First-principles data

vertical ZrSSe/MoSe2 heterostructure of monolayers by HSE06 with r2SCAN's spin-orbit shift → calculated band gap E_g of MoSe2 1.79 eV, calculated band gap E_g of ZrSSe 1.38 eV
vertical WS2/MoS2 heterostructure of monolayers by HSE06 with r2SCAN's spin-orbit shift → calculated band gap E_g of MoS2 2.07 eV, calculated band gap E_g of WS2 2.04 eV